Computed values

At the r2SCAN+D4 level, PNCl2 (Cmc21) shows a conventional cell volume of 372.0 Å³, a number of atoms in the cell of 16 and a volume per atom of 23.25 Å³. At the PET-OMat-S (machine-learned potential) level, Y4SiGeSe2 (Cmmm, No. 65) shows a conventional cell volume of 393.5 Å³, a number of formula units Z of 2 and a volume per atom of 24.60 Å³. According to r²SCAN, rock-salt SrO (Fm-3m) has a conventional cell volume (Z = 4) of 138.1 Å³ and a volume per atom of 17.27 Å³. At the PET-OMat-S (machine-learned potential) level, K2SeO (P63mc) shows a conventional cell volume (8 atoms) of 215.6 Å³. At the PET-OMat-S (machine-learned potential) level, GaMnTi (I4mm, No. 107) shows a conventional cell volume of 83.03 Å³ and a number of formula units Z of 2. According to r²SCAN, IrNi3Ge4 (Pm, No. 6) has a conventional cell volume of 111.4 Å³ and a number of formula units Z of 1. At the r2SCAN+U level, MnNi2SbO6 (P1, No. 1) shows a conventional cell volume (Z = 1) of 105.1 Å³. According to WC, MgMnBr6 (P312) has a conventional cell volume (8 atoms) of 198.8 Å³. At the PBEsol level, AuPd6Sb2 (C2/m, No. 12) shows a conventional cell volume of 290.7 Å³ and a number of atoms in the cell of 18. At the PBEsol level, Pd2BaP2 (P4/mmm, No. 123) shows a conventional cell volume of 100.4 Å³ and a number of formula units Z of 1. At the PET-OMat-S (machine-learned potential) level, WVN2 (Imm2, No. 44) shows a conventional cell volume (Z = 2) of 76.05 Å³ and a volume per atom of 9.506 Å³. At the PBEsol level, FeSeO4 (iron(II) selenate) (Pmn2_1, No. 31) (remark: not the ground state) shows a conventional cell volume of 139.4 Å³ and a number of atoms in the cell of 12. At the r²SCAN level, Cr2MnO5 (C2/c, No. 15) shows a conventional cell volume (Z = 4) of 309.8 Å³ and a volume per atom of 9.680 Å³. According to r2SCAN+U+rVV10, OsFeCl8 (P2/c, No. 13) has a conventional cell volume (Z = 2) of 481.6 Å³. According to PET-OMat-S (machine-learned potential), Ba2SbI (P3m1, No. 156) has a conventional cell volume (4 atoms) of 213.8 Å³. At the vdW-DF3-opt2 level, LaSBr (lanthanum sulfide bromide) (P2_1/c, No. 14) shows a conventional cell volume (12 atoms) of 347.6 Å³. At the r²SCAN level, In3Pd4Hf (I4/mmm, No. 139) shows a conventional cell volume of 280.5 Å³, a number of atoms in the cell of 16 and a volume per atom of 17.53 Å³. At the r²SCAN level, WS3 (tungsten trisulfide) (P4/ncc, No. 130) shows a conventional cell volume (16 atoms) of 402.8 Å³ and a volume per atom of 25.18 Å³. At the rSCAN level, CaGeS2 (R-3m, No. 166) shows a conventional cell volume (hexagonal axes) of 260.5 Å³ and a number of formula units Z of 3. At the PBEsol level, PdYGe2 (P2_1/m, No. 11) (remark: doubtful: it relaxed to a cell whose proportions differ from the given one's by over 8%) shows a conventional cell volume (8 atoms) of 151.7 Å³ and a volume per atom of 18.96 Å³. According to PBEsol, PtIr (R-3m, No. 166) has a conventional cell volume (hexagonal axes, Z = 3) of 87.18 Å³ and a volume per atom of 14.53 Å³. According to r2SCAN+rVV10, Cd2Fr3Cl7 (I4/mmm, No. 139) has a conventional cell volume of 762.7 Å³, a number of atoms in the cell of 24 and a volume per atom of 31.78 Å³. According to PET-OMat-S (machine-learned potential), SrNi2Si (R-3m) has a conventional cell volume (hexagonal axes) of 222.2 Å³ and a number of atoms in the cell of 12. At the PET-OMAD-S (machine-learned potential) level, LuYLi6P4 (C2/m, No. 12) shows a conventional cell volume of 369.0 Å³ and a number of atoms in the cell of 24.